DFT results

hexagonal AlCr2Ta2C3 (P6_3/mmc), +0.5% (0001) biaxial strain by PBEsol+DMFT => electronic heat capacity coefficient γ 19.680 mJ/(mol K²)
cubic Rh3Cr (Pm-3m) by PBEsol+DMFT => electronic heat capacity coefficient γ 30.316 mJ/(mol K²)
trigonal NiIr2 (P-3m1), -0.75% (11-20) biaxial strain by PBEsol+DMFT => electronic heat capacity coefficient γ 10.128 mJ/(mol K²)
TiZrW2N4 (Amm2), on the lattice of TiNbW2N4 by PBEsol+DMFT => electronic heat capacity coefficient γ 3.376 mJ/(mol K²)
TiVS2Se2 (P-3m1), on the lattice of HfVS2Se2 by PBEsol+DMFT => electronic heat capacity coefficient γ 23.562 mJ/(mol K²)
Fe2CoNiGe8 (Immm) by PBEsol+DMFT => electronic heat capacity coefficient γ 27.61 mJ/(mol K²)
tetragonal PdCo2GeSi2 (P4/mmm), external pressure of 12 GPa by PBEsol+DMFT => electronic heat capacity coefficient γ 27.546 mJ/(mol K²)
rhombohedral AgCo4 (R-3m), keeping the Co4Cu lattice by PBEsol+DMFT => electronic heat capacity coefficient γ 45.175 mJ/(mol K²)
trigonal Ti2Hf2CN3 (P-3m1), keeping the Hf2Zr2CN3 lattice by PBEsol+DMFT => electronic heat capacity coefficient γ 6.880 mJ/(mol K²)
tetragonal RhIrBaB2 (I-4m2) by PBEsol+DMFT => electronic heat capacity coefficient γ 3.055 mJ/(mol K²)
tetragonal VSrO2H (P4/mmm) by PBEsol+DMFT => electronic heat capacity coefficient γ 30.665 mJ/(mol K²)
RhAg4 (I4/m) by PBEsol+DMFT => electronic heat capacity coefficient γ 6.415 mJ/(mol K²)
CuO2Br, (11-20) film, about 9 Å thick (on the ordered crystal's own axes) by PBEsol+DMFT => electronic heat capacity coefficient γ 17.612 mJ/(mol K²)
monoclinic Cu2Pd3Sb (P2/m) by PBEsol+DMFT => electronic heat capacity coefficient γ 4.872 mJ/(mol K²)
cubic perovskite RuBaO3 (Pm-3m) by PBEsol+DMFT => electronic heat capacity coefficient γ 37.345 mJ/(mol K²)
tetragonal Sn3Mo4Sc4Ge (I4mm) by PBEsol+DMFT => electronic heat capacity coefficient γ 16.38 mJ/(mol K²)
hexagonal CuFe3Sc2 (P6_3/mmc) by PBEsol+DMFT => electronic heat capacity coefficient γ 77.52 mJ/(mol K²)
hexagonal VW3S8 (P-6m2) by PBEsol+DMFT => electronic heat capacity coefficient γ 11.59 mJ/(mol K²)
orthorhombic InHgPdPt (Pmmm) by PBEsol+DMFT => electronic heat capacity coefficient γ 3.792 mJ/(mol K²)
tetragonal AgRuNb2 (P4/mmm) by PBEsol+DMFT => electronic heat capacity coefficient γ 9.396 mJ/(mol K²)
orthorhombic NiZr3O (Cmcm), biaxially strained by +2% in the (001) plane, cell otherwise fixed by PBEsol+DMFT => electronic heat capacity coefficient γ 9.370 mJ/(mol K²)
orthorhombic Pd3Pb2O5 (Cmmm), external pressure of 15 GPa by PBEsol+DMFT => electronic heat capacity coefficient γ 7.65 mJ/(mol K²)
triclinic Bi2AgCu3O8 (P-1) by PBEsol+DMFT => electronic heat capacity coefficient γ 38.70 mJ/(mol K²)
hexagonal Ni5Pd (P-62m) by PBEsol+DMFT => electronic heat capacity coefficient γ 166.50 mJ/(mol K²)
tetragonal Nb3ON2 (P4/mmm) by PBEsol+DMFT => electronic heat capacity coefficient γ 7.770 mJ/(mol K²)
MoSe2 (R-3m), on the lattice of SnSe2 by PBEsol+DMFT => electronic heat capacity coefficient γ 24.150 mJ/(mol K²)
Hf2TaCoSi4 (Pmm2) by PBEsol+DMFT => electronic heat capacity coefficient γ 10.208 mJ/(mol K²)
TiFe6Ge4Si2 (P6/mmm), -1.5% uniaxial strain along [1-100] by PBEsol+DMFT => electronic heat capacity coefficient γ 157.4 mJ/(mol K²)
(100)-oriented monoclinic CoRh2Ir8 surface (C2/m), 13.2 Å slab by PBEsol+DMFT => electronic heat capacity coefficient γ 42.13 mJ/(mol K²)
V4PbSiN2 (P2/m) by PBEsol+DMFT => electronic heat capacity coefficient γ 23.592 mJ/(mol K²)
CuRu, (11-20) slab, slab thickness of about 8 Å by PBEsol+DMFT => electronic heat capacity coefficient γ 8.158 mJ/(mol K²)
(100)-oriented monoclinic RhSrBaO3 surface (C2/m), 13.0 Å slab by PBEsol+DMFT => electronic heat capacity coefficient γ 9.918 mJ/(mol K²)